At the DFT-r2SCAN level, Sr2Pd3Si (#166) shows a cell volume V (hexagonal axes) of 357.3 Å³, a number of atoms in the cell of 18 and a volume per atom of 19.85 Å³.

According to DFT (LDA), NiAs-type AlAs has a conventional cell volume of 70.99 Å³ and a number of formula units Z of 2.

At the DFT-r2SCAN level, HfZr2Bi (I-4) shows a cell volume V of 761.9 Å³, a number of atoms in the cell of 32 and a volume per atom of 23.81 Å³.

According to DFT-PBEsol, CuGeSbTe (#160) has a cell volume (hexagonal axes, Z = 3) of 320.0 Å³ and a volume per atom of 26.67 Å³.

At the DFT-r2SCAN level, TaTi2C3 (#164) shows a unit cell volume (Z = 1) of 62.91 Å³.

According to DFT-r2SCAN, Re2OsIr (#25) has a cell volume (4 atoms) of 57.20 Å³.

According to PBE0, Be3Sc2F12 (R-3c) has a unit cell volume (hexagonal axes) of 1550 Å³, a number of atoms in the cell of 102 and a volume per atom of 15.20 Å³.

According to DFT-PBEsol, CuTi2Sb3 (#115) has a unit-cell volume of 114.8 Å³ and a number of atoms in the cell of 6.

According to PBE+rVV10L, PbAs2O2Te2 (#166) has a volume of the conventional unit cell (hexagonal axes) of 445.6 Å³ and a number of atoms in the cell of 21.

At the r2SCAN+rVV10 level, C7H7BrN2O (#2) shows a cell volume V (Z = 2) of 369.7 Å³ and a volume per atom of 10.27 Å³.

According to DFT-r2SCAN, FeCo6Ga3 (#11) has a volume of the unit cell (Z = 2) of 231.6 Å³.

At the PBE+D3 level, half-Heusler TiCoSb shows a unit cell volume of 197.2 Å³, a number of atoms in the cell of 12 and a volume per atom of 16.43 Å³.

According to r2SCAN+rVV10, BaZn2Sb2 (#62) has a unit cell volume of 547.8 Å³ and a number of atoms in the cell of 20.

At the mBEEF level, In2Pd6B (#225) shows a unit cell volume (36 atoms) of 538.1 Å³.

At the PET-OMat-S (machine-learned potential) level, W5Mo2 (#12) shows a volume of the conventional unit cell of 224.9 Å³ and a number of formula units Z of 2.

At the DFT-r2SCAN level, PrFeGe3 (I4mm) shows a conventional cell volume of 188.8 Å³ and a number of atoms in the cell of 10.

At the DFT-r2SCAN level, Y2NiRuO6 (#14) shows a unit cell volume of 224.6 Å³ and a number of atoms in the cell of 20.

According to rev-vdW-DF2, TaNb4CN4 (#38) has a volume of the unit cell (20 atoms) of 221.1 Å³.

At the WC level, CuGaO2 (#160) shows a unit-cell volume (hexagonal axes, 12 atoms) of 144.0 Å³.

At the BLYP level, CuAl2-type Zr2Rh shows a cell volume V of 248.9 Å³, a number of formula units Z of 4 and a volume per atom of 20.75 Å³.

At the r2SCANh level, Er3Al5O12 (#230) shows a conventional cell volume (160 atoms) of 1688 Å³ and a volume per atom of 10.55 Å³.

At the r2SCAN+rVV10 level, BaHfTe3 (#62) shows a conventional cell volume (Z = 4) of 667.4 Å³.

At the DFT-r2SCAN level, WMoRuCo5 (Amm2) shows a unit cell volume (16 atoms) of 187.5 Å³.

At the PET-OMat-S (machine-learned potential) level, Fe4Al3Ge (#123) shows a unit cell volume (8 atoms) of 94.97 Å³.

According to DFT-r2SCAN, NiInAs (#129) has a volume of the unit cell (Z = 2) of 104.8 Å³.

According to DFT-r2SCAN, HfPdAu4 (C2/m) has a conventional cell volume of 207.2 Å³, a number of atoms in the cell of 12 and a volume per atom of 17.27 Å³.

At the DFT-HSE06 level, Zr3V2C3N2 (#139) shows a conventional cell volume (Z = 2) of 220.8 Å³ and a volume per atom of 11.04 Å³.

According to DFT-PBEsol, Ag3ClF2 (#139) has a unit cell volume of 198.0 Å³ and a number of atoms in the cell of 12.

According to DFT-r2SCAN, RbCuO2 (#11) has a unit-cell volume of 156.0 Å³ and a number of formula units Z of 2.

At the DFT-r2SCAN level, Ag2SiTe3 (#36) shows a volume of the unit cell of 731.8 Å³ and a number of atoms in the cell of 24.

At the PET-OMat-S (machine-learned potential) level, FeCo4Pt (Amm2) shows a volume of the conventional unit cell (12 atoms) of 142.8 Å³.

At the WC level, CuBiO2 (#166) shows a unit cell volume (hexagonal axes) of 156.9 Å³ and a number of atoms in the cell of 12.